{"formula": "orthorhombic W2NiC2", "sg": "Pnma, no. 62", "xc": "r2SCAN", "volume of the conventional unit cell [Å³]": 208.8, "number of atoms in the cell": 20, "volume per atom [Å³]": 10.44}
{"formula": "tetragonal HgMgS2", "sg": "P4/mmm, no. 123", "xc": "PET-OMAD-S (machine-learned potential)", "volume of the conventional unit cell [Å³]": 76.10, "number of formula units Z": 1}
{"formula": "AgCuCdSiTe4", "sg": "I-4", "xc": "PET-OMat-S (machine-learned potential)", "volume of the conventional unit cell (16 atoms) [Å³]": 487.2, "volume per atom [Å³]": 30.45}
{"formula": "Co2NiIn", "sg": "I4/mmm", "xc": "PBEsol", "volume of the conventional unit cell [Å³]": 100.2, "number of atoms in the cell": 8, "volume per atom [Å³]": 12.52}
{"formula": "Ir2CuAl", "sg": "Fm-3m", "xc": "HISS", "volume of the conventional unit cell [Å³]": 207.8, "number of atoms in the cell": 16, "volume per atom [Å³]": 12.99}
{"formula": "LaO2", "sg": "Fm-3m", "xc": "r2SCAN", "volume of the conventional unit cell [Å³]": 189.2, "number of atoms in the cell": 12}
{"formula": "MnCoFe6", "sg": "R-3m", "xc": "MACE-MPA-0 (machine-learned potential)", "volume of the conventional unit cell (hexagonal axes, 24 atoms) [Å³]": 278.3}
{"formula": "cubic LiPdAl2", "sg": "Fm-3m, no. 225", "xc": "PBEsol", "volume of the conventional unit cell (Z = 4) [Å³]": 221.0}
{"formula": "Ba2Ca(VO)2(PO4)4", "sg": "Pc", "xc": "r2SCAN", "volume of the conventional unit cell [Å³]": 719.3, "number of formula units Z": 2, "volume per atom [Å³]": 13.32}
{"formula": "hexagonal GeAs", "sg": "P63/mmc, no. 194", "xc": "r2SCAN", "volume of the conventional unit cell (Z = 4) [Å³]": 203.8}
{"formula": "orthorhombic SrMg2MnSe4", "sg": "Cmcm, no. 63", "xc": "r2SCAN", "volume of the conventional unit cell [Å³]": 757.1, "number of atoms in the cell": 32}
{"formula": "ZrTaC2", "sg": "R-3m", "xc": "PBEsol", "volume of the conventional unit cell (hexagonal axes, Z = 3) [Å³]": 141.2}